Calculated properties

Formula; Symmetry; System; Method; Remark; Result
Ba2SrPd; Immm; -; r²SCAN+rVV10; -; "spectral width of the hyperbolic regime 0.00 eV; mean ε2 over 800–2500 nm (interband only, no Drude term) 27"
In3AsS2; Immm; -; r²SCAN; -; "plasma energy 5.19 eV; root-mean-square Fermi velocity 9.49 ×10⁵ m/s; bulk resistivity × electron mean free path 18.0 ×10⁻¹⁶ Ω m²; min. plasma freq. 4.34 eV; plasma frequency along the direction where it is highest 6.37 eV; ρ × λ (best axis) 12.3 ×10⁻¹⁶ Ω m²"
Ag4PbCl6; Cm; -; r²SCAN+rVV10; -; "distance to the convex hull 67 meV atom⁻¹; energy of cohesion 2.97 eV atom⁻¹; volumetric mass density 5.54 g/cm^3; formation enthalpy with spin-orbit coupling -0.790 eV atom⁻¹"
AgAlSe2O8; C2/m; -; r²SCAN; doubtful: two programs disagree under PBEsol; calculated minimum direct band gap 2.551 eV
Mg2FeTa2O8; C2/c; -; r²SCAN+U and HSE06; -; "high-frequency relative permittivity 3.86; ionic dielectric constant ε_ion 10.1; refractive index 1.97; refractive index anisotropy (Δn) 0.076; R (below E_g) 0.106; electronic polarizability volume 17.1 Å³ per formula unit"
BaAgScF6; P-31c; -; r²SCAN; has imaginary modes; "largest imaginary phonon frequency -29 1/cm; maximum phonon frequency 537 1/cm; highest LO phonon frequency at Γ 537 1/cm"
orthorhombic NdCoO3; Pnma; -; r²SCAN+U; 4f levels left out; calculated min. direct gap 1.66 eV
Pnma YAlO3(001) on F-43m GaP(110); -; -; r²SCAN+rVV10; -; "work of separation per unit area 1.67 J/m^2; minimum distance across the interface d_min 1.97 angstrom; interface dipole barrier -1.83 eV"
Ca2GaGeN; P2_1/m; at 300 K; r²SCAN; -; "wavenumber below which modes carry 50% of the heat in a polycrystal with 100 nm grains 66 1/cm; wavenumber below which modes carry 90% of the heat in a polycrystal with 100 nm grains 158 1/cm"
MgRuRhSi; F-43m; -; HSE; -; N(E) within ~0.4 eV of E_F 0.223 states/eV per atom
Sr2Sc2O5; P4/mmm; negative charge carriers (e⁻); HSE06 + SOC; -; "maximum PF/τ at 300 K 3.6 ×10¹⁰ W/(m K² s); maximum PF/τ at 600 K 9.7 ×10¹⁰ W/(m K² s); maximum PF/τ at 900 K 17 ×10¹⁰ W/(m K² s)"
Na2Au2Zn; Immm; -; r²SCAN; -; "Fermi-level DOS projected onto Au 5d orbitals (per eV per Au atom) 0.047; Fermi-level DOS projected onto Zn 3d orbitals (per eV per Zn atom) 0.005"
GdCrBr6; C2; -; r²SCAN+U+rVV10; -; Weiss temperature θ_W -0.79 K
Sc2O2Se; P-3m1; -; r²SCAN + SOC; -; "spin splitting ΔE_VB 0.00 meV; VB spin-splitting coefficient α 0.00 eV Å; conduction band spin-splitting energy 0.00 meV; coefficient α of the linear-in-k spin splitting in the conduction band 0.00 eV Å"
C4H5CoN9; P2_1/c; -; r²SCAN+rVV10; -; "distance to the convex hull 290 meV atom⁻¹; energy of cohesion 4.64 eV atom⁻¹; volumetric mass density 2.03 g/cm^3"
Pm-3m BaMoO3(111) on Immm Li2PdO2(011); -; -; r²SCAN+rVV10 with HSE06 band edges; this method failed a lab check: a barrier's change between two metals on one substrate; "n-type Schottky barrier 1.12 eV; p-type Schottky barrier 2.13 eV"